{"formula": "Al2As2Ga2O9", "sg": "Pbam", "case": "V_{O} center, site 2c at 0 0.5 0, in the growth that favours it most", "xc": "r2SCAN with HSE06 band edges", "formation energy at the VBM for charge state 0 [eV]": 1.75, "formation energy at the VBM for charge state -1 [eV]": 6.06, "formation energy at the VBM for charge state -2 [eV]": 10.55}
{"formula": "O6Pb2TiZr", "sg": "R3m", "case": "P_{Ti} center, in the growth that favours it most", "xc": "r2SCAN with HSE06 band edges", "remark": "further charges may be stable", "formation energy at the VBM for charge state +1 [eV]": 1.14}
{"formula": "Mo3O12Sc2", "sg": "Pbcn", "case": "O_{i} center, in the growth that favours it most", "xc": "r2SCAN with HSE06 band edges", "formation energy at the VBM for charge state 0 [eV]": 2.40, "formation energy at the VBM for charge state -1 [eV]": 5.68, "formation energy at the VBM for charge state -2 [eV]": 8.83}
{"formula": "SrCa2BiN", "sg": "P4/mmm", "case": "C on N's site, in the growth that favours it most", "xc": "r2SCAN+rVV10 with HSE06 band edges", "formation energy at the VBM for charge state +1 [eV]": 1.50, "formation energy at the VBM for charge state 0 [eV]": 1.44, "formation energy at the VBM for charge state -1 [eV]": 2.26}
{"formula": "HfP2S6", "sg": "Fdd2", "case": "V_{S} center, site 16b at 0.01 0.22 0.99, in the growth that favours it most", "xc": "r2SCAN+rVV10 with HSE06 band edges", "remark": "further charges may be stable; From another starting structure this defect rearranged the whole cell, so a lower form exists, its energies are upper limits, and its levels may be wrong", "formation energy at the VBM for charge state +1 [eV]": 0.73, "formation energy at the VBM for charge state 0 [eV]": 0.90}
{"formula": "BaTiO3", "sg": "Amm2", "case": "Ta on Ti's site, in the growth that favours it most", "xc": "r2SCAN with HSE06 band edges", "remark": "further charges may be stable; By its imaginary polar vibration the perfect crystal would distort at 0 K, and these numbers are for the undistorted form", "formation energy at the VBM for charge state +1 [eV]": -3.27, "formation energy at the VBM for charge state 0 [eV]": 0.39}
{"formula": "CuLaOSe", "sg": "P4/nmm", "case": "Se_{O} center, in the growth that favours it most", "xc": "r2SCAN with HSE06 band edges", "formation energy at the VBM for charge state 0 [eV]": 3.06}
{"formula": "Ga4GeSb2Te", "sg": "I-42m", "case": "V_{Sb} center, in the growth that favours it most", "xc": "r2SCAN+rVV10 with HSE06 band edges", "remark": "further charges may be stable", "formation energy at the VBM for charge state +3 [eV]": 3.02, "formation energy at the VBM for charge state +2 [eV]": 2.90, "formation energy at the VBM for charge state +1 [eV]": 2.35, "formation energy at the VBM for charge state 0 [eV]": 2.72, "formation energy at the VBM for charge state -1 [eV]": 2.83, "formation energy at the VBM for charge state -2 [eV]": 3.54}
{"formula": "zinc-blende GeSi", "sg": "F-43m", "case": "La_{Si} center, in the growth that favours it most", "xc": "r2SCAN with HSE06 band edges", "formation energy at the VBM for charge state 0 [eV]": 3.94, "formation energy at the VBM for charge state -1 [eV]": 4.63, "formation energy at the VBM for charge state -2 [eV]": 6.20}
{"formula": "Ba2BiInSe5", "sg": "Cmc2_1", "case": "V_{In} center, in the growth that favours it most", "xc": "r2SCAN+rVV10 with HSE06 band edges", "remark": "further charges may be stable", "formation energy at the VBM for charge state -3 [eV]": 4.29}
{"formula": "GeTe4Y4", "sg": "C2/m", "case": "Te_{Ge} center, in the growth that favours it most", "xc": "r2SCAN+rVV10 with HSE06 band edges", "remark": "further charges may be stable; Its formation energy is below zero at every Fermi level, so either the crystal takes up this defect in bulk, or a competing phase that would limit it isn't listed", "formation energy at the VBM for charge state +2 [eV]": -0.71, "formation energy at the VBM for charge state +1 [eV]": -0.56, "formation energy at the VBM for charge state 0 [eV]": -0.40}
{"formula": "wurtzite BP", "case": "N_{P} center, in the growth that favours it most", "xc": "r2SCAN with HSE06 band edges", "formation energy at the VBM for charge state 0 [eV]": 3.23, "formation energy at the VBM for charge state -1 [eV]": 5.53}
{"formula": "Cu3Sb4Tb3", "sg": "I-43d", "case": "O_{Sb} center, in the growth that favours it most", "xc": "r2SCAN with HSE06 band edges", "formation energy at the VBM for charge state +1 [eV]": 3.77, "formation energy at the VBM for charge state 0 [eV]": 3.97, "formation energy at the VBM for charge state -1 [eV]": 4.67, "formation energy at the VBM for charge state -2 [eV]": 5.38, "formation energy at the VBM for charge state -3 [eV]": 6.38}
{"formula": "Al3Cl12Dy", "sg": "P3_112", "case": "Ti_{Al} center, site 6c at 0.03 0.44 0.27, in the growth that favours it most", "xc": "r2SCAN+rVV10 with HSE06 band edges", "formation energy at the VBM for charge state +1 [eV]": -1.84, "formation energy at the VBM for charge state 0 [eV]": 0.67}
{"formula": "C11H10Cu2I2N2S", "sg": "P-1", "case": "P on N's site, site 2i at 0.13 0.42 0.38, in equilibrium with the phases into which the crystal would decompose", "xc": "r2SCAN+rVV10 with HSE06 band edges", "formation energy at the VBM for charge state 0 [eV]": -0.02}
{"formula": "GaInO3", "sg": "R-3", "case": "Cl_{O} center, in the growth that favours it most", "xc": "r2SCAN with HSE06 band edges", "remark": "further charges may be stable", "formation energy at the VBM for charge state 0 [eV]": 2.60}
{"formula": "As2BK3", "sg": "C2/c", "case": "Fe_{K} center, site 8f at 0.2 0.45 0.98, in the growth that favours it most", "xc": "r2SCAN+rVV10 with HSE06 band edges", "formation energy at the VBM for charge state +2 [eV]": 2.98, "formation energy at the VBM for charge state +1 [eV]": 2.68, "formation energy at the VBM for charge state 0 [eV]": 3.09, "formation energy at the VBM for charge state -1 [eV]": 4.90}
{"formula": "Cs5BiMo4O16", "sg": "C2/c", "case": "Mo on Bi's site, in the growth that favours it most", "xc": "r2SCAN with HSE06 band edges", "formation energy at the VBM for charge state +3 [eV]": -4.94, "formation energy at the VBM for charge state +2 [eV]": -3.80, "formation energy at the VBM for charge state +1 [eV]": -1.89, "formation energy at the VBM for charge state 0 [eV]": 0.84}
{"formula": "alpha-MoO3", "case": "Cl_{O} center, site 4c at 0.23 0.25 0.03, in equilibrium with the phases into which the crystal would decompose", "xc": "r2SCAN+rVV10 with HSE06 band edges", "remark": "further charges may be stable", "formation energy at the VBM for charge state +1 [eV]": -0.30, "formation energy at the VBM for charge state 0 [eV]": 1.83}
{"formula": "GaIn7O12", "sg": "C2/c", "case": "Ga_{In} center, site 4a at 0 0 0, in the growth that favours it most", "xc": "r2SCAN with HSE06 band edges", "formation energy at the VBM for charge state 0 [eV]": 0.38}
{"formula": "InGa2N3", "sg": "Cmc21", "case": "interstitial Ga, in equilibrium with the phases into which the crystal would decompose", "xc": "r2SCAN with HSE06 band edges", "formation energy at the VBM for charge state +3 [eV]": 1.58, "formation energy at the VBM for charge state +1 [eV]": 4.76, "formation energy at the VBM for charge state 0 [eV]": 6.91}
{"formula": "4H-AlN", "case": "N_{Al} center, site 2a at 0 0 0, in the growth that favours it most", "xc": "r2SCAN with HSE06 band edges", "remark": "further charges may be stable", "formation energy at the VBM for charge state +2 [eV]": 5.51, "formation energy at the VBM for charge state +1 [eV]": 6.88, "formation energy at the VBM for charge state 0 [eV]": 9.23, "formation energy at the VBM for charge state -1 [eV]": 12.07, "formation energy at the VBM for charge state -2 [eV]": 15.95}
{"formula": "Ca4GeP4", "sg": "P4_2/nmc", "case": "La_{Ca} center, in the growth that favours it most", "xc": "r2SCAN with HSE06 band edges", "remark": "further charges may be stable", "formation energy at the VBM for charge state +1 [eV]": -0.23, "formation energy at the VBM for charge state 0 [eV]": 0.55}
{"formula": "O8Sr2Zr3", "sg": "C2/m", "case": "H_{i} center, in the growth that favours it most", "xc": "r2SCAN with HSE06 band edges", "formation energy at the VBM for charge state +1 [eV]": -2.47, "formation energy at the VBM for charge state -1 [eV]": 5.88}